{"compound": "GaAs doped to 10^17.4 cm⁻³ with beryllium and grown at 600 °C with the anion chemical potential a fraction 0.5 of the way from the anion-poor to the anion-rich limit", "method": "HSE (33% exact exchange) defect energies with PBEsol corrections in mass action", "log10 of the hole concentration in cm⁻³": 17.36}